When UMo2O6 [C2/m] is calculated with PBEsol (remark: another spin order may be lower), the net moment per formula unit is 1.83 μB.